Computed values

LiTl2AlCl6 (space group Fm-3m); r²SCAN; electron DOS mass m_de 0.92 m_e; 300 K effective density of conduction-band states N_C 2.2e+19 cm⁻³; energy separation to the next conduction band 0.85 eV; effective mass of a hole (m*_h) 1.5 m_e; effective hole mass for density of states calculations 5.7 m_e; effective density of states at the valence band edge at 300 K 3.5e+20 cm⁻³
C22H16Cl2N6O4 (space group P-1); r2SCAN+rVV10; electron DOS mass m_de 11 m_e; 300 K effective density of conduction-band states N_C 9e+20 cm⁻³; energy separation to the next conduction band 1.31 eV; effective mass of a hole (m*_h) 20 m_e; effective hole mass for density of states calculations 11 m_e; effective density of states at the valence band edge at 300 K 9.7e+20 cm⁻³
Ba4PdRe2O12 (space group C2/m); r²SCAN; electron DOS mass m_de 2.5 m_e; 300 K effective density of conduction-band states N_C 9.8e+19 cm⁻³; energy separation to the next conduction band 0.13 eV; effective mass of a hole (m*_h) 5.1 m_e; effective hole mass for density of states calculations 6.7 m_e; effective density of states at the valence band edge at 300 K 4.3e+20 cm⁻³
C14H11NO (space group P21); r2SCAN+rVV10; electron DOS mass m_de 4.7 m_e; 300 K effective density of conduction-band states N_C 2.6e+20 cm⁻³; energy separation to the next conduction band 0.22 eV; effective mass of a hole (m*_h) 3.2 m_e; effective hole mass for density of states calculations 5.3 m_e; effective density of states at the valence band edge at 300 K 3.1e+20 cm⁻³
LaErS3 (space group P21/m); r²SCAN; electron DOS mass m_de 0.49 m_e; 300 K effective density of conduction-band states N_C 8.6e+18 cm⁻³; energy separation to the next conduction band 0.16 eV; effective mass of a hole (m*_h) 0.79 m_e; effective hole mass for density of states calculations 0.79 m_e; effective density of states at the valence band edge at 300 K 1.8e+19 cm⁻³
CsRbMgF4 (space group I4mm); r²SCAN; electron DOS mass m_de 0.50 m_e; 300 K effective density of conduction-band states N_C 8.9e+18 cm⁻³; energy separation to the next conduction band 0.91 eV; effective mass of a hole (m*_h) 2.9 m_e; effective hole mass for density of states calculations 7.5 m_e; effective density of states at the valence band edge at 300 K 5.2e+20 cm⁻³
GaAl4Sb5 (space group Imm2); r2SCAN+rVV10; electron DOS mass m_de 0.57 m_e; 300 K effective density of conduction-band states N_C 1.1e+19 cm⁻³; energy separation to the next conduction band 0.13 eV; effective mass of a hole (m*_h) 0.36 m_e; effective hole mass for density of states calculations 1.1 m_e; effective density of states at the valence band edge at 300 K 2.9e+19 cm⁻³
C16H12O5Zn (space group P2/c); r2SCAN+rVV10; electron DOS mass m_de 3.1 m_e; 300 K effective density of conduction-band states N_C 1.4e+20 cm⁻³; energy separation to the next conduction band 0.10 eV; effective mass of a hole (m*_h) 4.2 m_e; effective hole mass for density of states calculations 3.8 m_e; effective density of states at the valence band edge at 300 K 1.9e+20 cm⁻³
SrLa2Se4 (space group I-42d); r2SCAN+rVV10; electron DOS mass m_de 0.75 m_e; 300 K effective density of conduction-band states N_C 1.6e+19 cm⁻³; energy separation to the next conduction band 0.01 eV; effective mass of a hole (m*_h) 0.90 m_e; effective hole mass for density of states calculations 3.4 m_e; effective density of states at the valence band edge at 300 K 1.6e+20 cm⁻³
HfI2Br2 (space group P2/c); r2SCAN+rVV10; electron DOS mass m_de 6.6 m_e; 300 K effective density of conduction-band states N_C 4.3e+20 cm⁻³; energy separation to the next conduction band 0.00 eV; effective mass of a hole (m*_h) 0.89 m_e; effective hole mass for density of states calculations 1.8 m_e; effective density of states at the valence band edge at 300 K 6.3e+19 cm⁻³
MgMn4Ta4Nb4O24 (space group P2); r2SCAN+U; electron DOS mass m_de 7.0 m_e; 300 K effective density of conduction-band states N_C 4.7e+20 cm⁻³; spacing of the two lowest conduction bands in the spin channel of the CBM 0.00 eV; effective mass of a hole (m*_h) 4.7 m_e; effective hole mass for density of states calculations 5.6 m_e; effective density of states at the valence band edge at 300 K 3.3e+20 cm⁻³
KLiPdF6 (space group P312); r²SCAN; electron DOS mass m_de 23 m_e; 300 K effective density of conduction-band states N_C 2.7e+21 cm⁻³; energy separation to the next conduction band 0.01 eV; effective mass of a hole (m*_h) 20 m_e; effective hole mass for density of states calculations 24 m_e; effective density of states at the valence band edge at 300 K 3e+21 cm⁻³
Ti2CoRhSb2 (space group Pm); r²SCAN; electron DOS mass m_de 2.5 m_e; 300 K effective density of conduction-band states N_C 9.8e+19 cm⁻³; energy separation to the next conduction band 0.15 eV; effective mass of a hole (m*_h) 1.4 m_e; effective hole mass for density of states calculations 2.2 m_e; effective density of states at the valence band edge at 300 K 7.9e+19 cm⁻³
bischofite (MgCl2·6H2O); r2SCAN+rVV10; electron DOS mass m_de 0.46 m_e; 300 K effective density of conduction-band states N_C 7.8e+18 cm⁻³; energy separation to the next conduction band 2.50 eV; effective mass of a hole (m*_h) 4.5 m_e; effective hole mass for density of states calculations 6.9 m_e; effective density of states at the valence band edge at 300 K 4.5e+20 cm⁻³
double perovskite Ba2YbTaO6; r²SCAN; electron DOS mass m_de 6.6 m_e; 300 K effective density of conduction-band states N_C 4.3e+20 cm⁻³; spacing of the two lowest conduction bands in the spin channel of the CBM 2.71 eV; exchange splitting between the conduction band minima of the two spin channels 2.57 eV; effective mass of a hole (m*_h) 3.7 m_e; effective hole mass for density of states calculations 3.7 m_e
CaAl2Se2S2 (space group Cccm); r²SCAN; electron DOS mass m_de 1.2 m_e; 300 K effective density of conduction-band states N_C 3.3e+19 cm⁻³; energy separation to the next conduction band 0.17 eV; effective mass of a hole (m*_h) 0.79 m_e; effective hole mass for density of states calculations 1.6 m_e; effective density of states at the valence band edge at 300 K 5e+19 cm⁻³
Na5SnP3 (space group P21/c); r²SCAN; electron DOS mass m_de 2.3 m_e; 300 K effective density of conduction-band states N_C 8.8e+19 cm⁻³; energy separation to the next conduction band 0.00 eV; effective mass of a hole (m*_h) 1.2 m_e; effective hole mass for density of states calculations 1.7 m_e; effective density of states at the valence band edge at 300 K 5.8e+19 cm⁻³
Tl2Tm2PaSe6 (space group C2/m); r2SCAN+rVV10; electron DOS mass m_de 2.2 m_e; 300 K effective density of conduction-band states N_C 8.2e+19 cm⁻³; spacing of the two lowest conduction bands in the spin channel of the CBM 0.05 eV; exchange splitting between the conduction band minima of the two spin channels 0.19 eV; effective hole mass for density of states calculations 15 m_e; effective density of states at the valence band edge at 300 K 1.4e+21 cm⁻³
SrTeS3 (space group Pna21); r2SCAN+rVV10; electron DOS mass m_de 0.82 m_e; 300 K effective density of conduction-band states N_C 1.9e+19 cm⁻³; energy separation to the next conduction band 0.04 eV; effective mass of a hole (m*_h) 0.51 m_e; effective hole mass for density of states calculations 0.47 m_e; effective density of states at the valence band edge at 300 K 8.1e+18 cm⁻³
C12H15NO8S (space group P21); r2SCAN+rVV10; electron DOS mass m_de 20 m_e; 300 K effective density of conduction-band states N_C 2.2e+21 cm⁻³; energy separation to the next conduction band 0.00 eV; effective mass of a hole (m*_h) 24 m_e; effective hole mass for density of states calculations 14 m_e; effective density of states at the valence band edge at 300 K 1.2e+21 cm⁻³
Sr2Pd3O8 (space group C2/m); r²SCAN; electron DOS mass m_de 4.4 m_e; 300 K effective density of conduction-band states N_C 2.3e+20 cm⁻³; energy separation to the next conduction band 0.22 eV; effective mass of a hole (m*_h) 4.0 m_e; effective hole mass for density of states calculations 5.2 m_e; effective density of states at the valence band edge at 300 K 2.9e+20 cm⁻³
RbPb2VCl8 (space group P2/m); r2SCAN+U+rVV10; electron DOS mass m_de 9.7 m_e; 300 K effective density of conduction-band states N_C 7.5e+20 cm⁻³; spacing of the two lowest conduction bands in the spin channel of the CBM 1.11 eV; effective mass of a hole (m*_h) 6.4 m_e; effective hole mass for density of states calculations 5.6 m_e; effective density of states at the valence band edge at 300 K 3.3e+20 cm⁻³
Na2TcI6 (space group R-3); r2SCAN+rVV10; electron DOS mass m_de 4.2 m_e; 300 K effective density of conduction-band states N_C 2.2e+20 cm⁻³; spacing of the two lowest conduction bands in the spin channel of the CBM 0.02 eV; effective mass of a hole (m*_h) 0.99 m_e; effective hole mass for density of states calculations 1.1 m_e; effective density of states at the valence band edge at 300 K 2.8e+19 cm⁻³
BaSrCaMgSi2O8 (space group P3m1); r²SCAN; electron DOS mass m_de 0.44 m_e; 300 K effective density of conduction-band states N_C 7.4e+18 cm⁻³; energy separation to the next conduction band 0.36 eV; effective mass of a hole (m*_h) 4.4 m_e; effective hole mass for density of states calculations 9.4 m_e; effective density of states at the valence band edge at 300 K 7.2e+20 cm⁻³